DFT results

Q: What does MACE-MPA-0 (machine-learned potential) give for LaIrSi3 in I4mm?
A: The unit cell volume is 183.2 Å³, the number of formula units Z is 2 and the volume per atom is 18.32 Å³.

Task: estimate the r²SCAN result for Ag2In2SnSb in P-4m2.
Answer: unit cell volume (Z = 1) 150.7 Å³

Q: What does r²SCAN give for Li5AsS4Br2 in Amm2?
A: The unit cell volume is 491.0 Å³ and the number of formula units Z is 2.

Task: estimate the r²SCAN result for BaZn3 in Pmmn.
Answer: cell volume V (Z = 2) 194.8 Å³

Task: estimate the r2SCAN+rVV10 result for Cs3InSb2 in Immm.
Answer: volume of the unit cell 1240 Å³ and number of formula units Z 4

Q: What does HSE06 give for BaSr3Pd in I4mm?
A: The unit cell volume (10 atoms) is 486.2 Å³.

Task: estimate the r2SCAN+rVV10 result for K2ZnTe2 in P-4m2.
Answer: conventional cell volume 162.6 Å³, number of atoms in the cell 5 and volume per atom 32.52 Å³

Task: estimate the LDA result for MgHgZn3S5 in R3m.
Answer: unit-cell volume (hexagonal axes) 613.0 Å³, number of formula units Z 3 and volume per atom 20.43 Å³

Q: What does mBEEF give for NaBeP in P4/nmm?
A: The unit cell volume (Z = 2) is 91.99 Å³.

Q: What does r²SCAN give for Ba3Al3N5 in P2_13?
A: The unit cell volume is 787.2 Å³ and the number of formula units Z is 4.

Task: estimate the vdW-DF3-opt2 result for Y2ThC2 in P-3m1.
Answer: unit cell volume 107.3 Å³ and number of atoms in the cell 5

Q: What does PBE give for PO2 in R3m?
A: The unit cell volume (hexagonal axes, 54 atoms) is 1021 Å³.

Q: What does r²SCAN give for C15 ZrW2?
A: The volume of the conventional unit cell is 444.7 Å³ and the number of atoms in the cell is 24.

Task: estimate the PBE result for Ba2NI in R-3m.
Answer: unit cell volume (hexagonal axes, 12 atoms) 387.1 Å³

Task: estimate the r²SCAN result for Y4CoNi3 in Pmm2.
Answer: unit cell volume (8 atoms) 163.3 Å³

Q: What does PBEsol give for Mg4SSe2Te in C2?
A: The unit-cell volume is 428.5 Å³ and the number of formula units Z is 2.

Q: What does vdW-DF-cx give for Tl2Sb2TeSeS2 in P-1?
A: The unit cell volume is 462.2 Å³ and the number of atoms in the cell is 16.

Task: estimate the MACE-MPA-0 (machine-learned potential) result for ZrTiSi4 in F222.
Answer: unit-cell volume 366.1 Å³, number of atoms in the cell 24 and volume per atom 15.25 Å³

Task: estimate the r²SCAN result for CuGaI4 in C2.
Answer: volume of the unit cell 454.2 Å³, number of formula units Z 2 and volume per atom 37.85 Å³

Q: What does r²SCAN give for Na2KScF6 in Fm-3m?
A: The unit-cell volume is 694.3 Å³, the number of formula units Z is 4 and the volume per atom is 17.36 Å³.

Task: estimate the SevenNet-0 (machine-learned potential) result for Sb2Si2O7 in Fd-3m.
Answer: unit cell volume 948.5 Å³ and number of atoms in the cell 88

Q: What does PBEsol give for SiGe3 in I-42d?
A: The volume of the unit cell is 351.8 Å³ and the number of formula units Z is 4.

Q: What does SevenNet-0 (machine-learned potential) give for SnSi4 in R3m?
A: The unit-cell volume (hexagonal axes) is 683.1 Å³ and the number of formula units Z is 6.

Q: What does HSEsol give for chalcopyrite cadmium germanium diarsenide?
A: The unit cell volume (Z = 4) is 392.5 Å³.